B5P3BiSb [R3m] by r2SCAN+SOC (remark: doubtful: it includes the strain energy of another functional's geometry) -> ΔE_f 0.2 eV per atom
Ni3Al2As [R-3m] by HSE06 (remark: doubtful: it includes the strain energy of another functional's geometry) -> ΔE_f -0.4 eV per atom
PbRb4Br6 [R-3c] by r2SCAN+rVV10 -> ΔE_f -1.8 eV per atom
Ru5Ta3 [Pbam] by r2SCAN -> ΔE_f -0.4 eV per atom
NiHf3C [Cmcm] by r2SCAN -> ΔE_f -0.7 eV per atom
La4COS2 [P2/m] by r2SCAN -> ΔE_f -2.0 eV per atom
SnCrCs4Br12 [R-3m] by TM (remark: doubtful: it includes the strain energy of another functional's geometry) -> ΔE_f -1.5 eV per atom
Ca2Ru0.5Sb1.5O7 [Fd-3m], random-alloy phase by r2SCAN -> ΔE_f -2.2 eV per atom
RbCu2(CN)3·H2O [P21/c] by r2SCAN+rVV10 -> ΔE_f -0.3 eV per atom
ZnBa3P2O [P4/mmm] by HSE06 -> ΔE_f -1.3 eV per atom
TiZr2N2 [C2/m] by r2SCAN -> ΔE_f -1.6 eV per atom
Ni4Ru3Co3Y2 [P6/mmm], 1/1 SL by PET-OMat-S (machine-learned potential) -> ΔE_f -0.1 eV per atom
ZnPb3Se4 [P-43m] by r2SCAN -> ΔE_f -0.5 eV per atom
Cr2ScRb3S6 [C2/m] by r2SCAN -> ΔE_f -1.5 eV per atom
Pt2Ba4Br [R-3m] by r2SCAN+rVV10 -> ΔE_f -1.1 eV per atom
3R beta-CuCNS [R3m] by LDA -> ΔE_f 0.1 eV per atom